HfTiP2 (P-6m2)
functional: DFT (r2SCAN)
wavelength of the reflectance dip: 420 nm
reflectivity at the dip wavelength: 41 %

HfIr4Zn2Sn (P4/mmm)
functional: DFT (r2SCAN)
wavelength of the reflectance dip: 510 nm
reflectivity at the dip wavelength: 47 %

CuNi2Sc4 (No. 166)
functional: DFT (r2SCAN)
wavelength of the reflectance dip: 550 nm
reflectivity at the dip wavelength: 38 %

YPtGa3 (I4mm)
functional: DFT (r2SCAN)
wavelength of the reflectance dip: 400 nm
reflectivity at the dip wavelength: 49 %

Ga7Ni16Sc6 (No. 225)
functional: DFT (r2SCAN)
wavelength of the reflectance dip: 430 nm
reflectivity at the dip wavelength: 47 %

MnRu4Zr5 (No. 123)
functional: DFT (r2SCAN)
wavelength of the reflectance dip: 440 nm
reflectivity at the dip wavelength: 47 %

SbZn2 (No. 12)
functional: DFT (r2SCAN)
wavelength of the reflectance dip: 480 nm
reflectivity at the dip wavelength: 66 %

Cu2K2Te5 (No. 63)
functional: r2SCAN+rVV10
wavelength of the reflectance dip: 390 nm
reflectivity at the dip wavelength: 26 %